HSE06 + SOC predicts that hole carriers in monoclinic RbSc5Te8 (C2/m, monoclinic) has a thermopower S with 1e+18 carriers/cm³ at 600 K of 488 μV/K, a thermopower S with 1e+19 carriers/cm³ at 600 K of 300 μV/K, a thermopower S with 1e+20 carriers/cm³ at 600 K of 142 μV/K and a thermopower S with 1e+21 carriers/cm³ at 600 K of 31 μV/K. r2SCAN+rVV10 predicts that rhombohedral RbEuS2 (R-3m, rhombohedral) has an electronic density of states at the Fermi level N(EF) of 0.66 per eV per atom. HSE06 predicts that O_i in orthorhombic Zn2BeO3 (Imm2, orthorhombic) has an E(1+/0) - E_VBM of 0.32 eV, a donor ionization energy (1+/0) of 3.25 eV, an acceptor ionization energy (0/1-) of 2.79 eV and an E_CBM - E(0/1-) of 0.78 eV. r2SCAN predicts that FeP3 (Im-3) has an intensity reflection coefficient at 450 nm of 44 %, an intensity reflection coefficient at 550 nm of 41 %, an intensity reflection coefficient at 633 nm of 38 % and an intensity reflection coefficient at 650 nm of 38 %. r2SCAN+rVV10 predicts that amorphous Si88Zr12 oxide (remark: a learned potential made the glass; this method failed its lab check; its conductivities tend to be low) has a κAF at 100 K of 0.430 W/mK, a κAF at 150 K of 0.582 W/mK, a κAF at 200 K of 0.686 W/mK, a κAF at 250 K of 0.761 W/mK, a κAF at 400 K of 0.896 W/mK and a κAF at 500 K of 0.946 W/mK. r2SCAN with HSE06 band edges gives the BaSi–InGaP2(110) interface (remark: this method failed its lab check) a ΦBn of 0.47 eV and a ΦBp of 1.27 eV. r2SCAN predicts that tetragonal MnRhPdAl (I-4m2, tetragonal) has an elastic constant C11 of 268 GPa, an elastic constant C12 of 107 GPa, an elastic constant C13 of 157 GPa, an elastic constant C33 of 225 GPa, an elastic constant C44 of 107 GPa and an elastic constant C66 of 87.6 GPa. r2SCAN+U gives orthorhombic MgNiGeO4 (Imma, orthorhombic) a splitting between the top valence band and the next same-spin band of 0.21 eV. PBEsol predicts that hexagonal K2AgAuTe2 (P-6m2, hexagonal) (remark: without LO-TO splitting) has a highest phonon wavenumber at q = 0 (without LO–TO splitting) of 154 1/cm. r2SCAN+U predicts that trigonal Sr3MnTi2O9 (P-3m1, trigonal) has an E above hull of 0.0 meV atom⁻¹ and a crystallographic density Dx of 5.32 g cm⁻³. r2SCAN shifted to the HSE06 gap gives Tl2SrF8 (C2/m) a direct absorption edge (α = 1 μm⁻¹) of 4.43 eV, a theoretical absorption threshold measured from the band-gap energy of 0.14 eV, a direct absorption edge (α = 10 μm⁻¹) of 5.29 eV, an absorption coefficient at 589 nm from direct transitions of 0.00 per μm and a photovoltaic efficiency limit of a 0.5 μm film from direct optical transitions of 0.0 %. r2SCAN+rVV10 gives monoclinic C14H12N2NiO4 (P2_1/c, monoclinic) a 2p-projected electron count per N site in the occupied bands of 3.2, a band center ε_2p − E_VBM of occupied N states of -6.75 eV, a 1s-projected electron count per H site in the occupied bands of 0.6, a band center ε_1s − E_VBM of occupied H states of -6.83 eV, a 3d-projected electron count per Ni site in the occupied bands of 8.4 and a band center ε_3d − E_VBM of occupied Ni states of -1.60 eV.